Computed values

When PtHg4Cu3 in Pmmm is calculated with DFT-PBEsol, the unit cell volume is 129.4 Å³, the number of atoms in the cell is 8 and the volume per atom is 16.18 Å³. When Cs2Rb2K3NaS4 in Fmm2 is calculated with AM05, the unit cell volume is 1641 Å³ and the number of atoms in the cell is 48.